Pb2SnNb3O9 [Cmmm], +1.12% shear strain between [100] and [001] by PBEsol+DMFT => Sommerfeld coefficient 17.13 mJ/(mol K²)
CuCo₃ [No. 187] by PBEsol+DMFT => Sommerfeld coefficient 56.92 mJ/(mol K²)
NbSe [No. 187], on the lattice of NbS by PBEsol+DMFT => Sommerfeld coefficient 3.290 mJ/(mol K²)
RuKSe₂ [No. 160] by PBEsol+DMFT => Sommerfeld coefficient 15.560 mJ/(mol K²)